DFT results

Task: estimate the r2SCAN+rVV10, from the optical spectrum result for Ba$_{4}$Bi$_{3}$HgO$_{12}$ (space group #148).
Answer: ω$_{p}$,intra 2.25 eV